| Crystal | Symmetry | System | Method | Ratio of the best axis's peak power factor with holes at 600 K by AMSET to the worst axis's at that doping | Peak figure of merit with holes at 600 K for an assumed lattice | Holes' deformation potential [eV] | Electronic permittivity, as AMSET was given it | Static permittivity, as AMSET was given it | Polar phonon's effective energy [meV] |
|---|---|---|---|---|---|---|---|---|---|
| CuGa3P2Se2 | P-4m2 | temperature: 600, carriers: holes, doping: 19 | r²SCAN | 14.5 | 0.78 | 1.8 | 9.4 | 11.6 | 37 |